IrSn₄ (space group #125) by LAK => unit-cell volume (Z = 2) 243.8 Å³
BeCdGe₂P₄ (space group #82) by DFT-LDA => unit-cell volume (16 atoms) 305.4 Å³
NiCuPb₂ (space group #164) by DFT-LDA => unit-cell volume (4 atoms) 73.15 Å³, volume per atom 18.29 Å³
Li₂YLuS₄ (space group #119) by DFT (PBEsol) => unit-cell volume (16 atoms) 309.1 Å³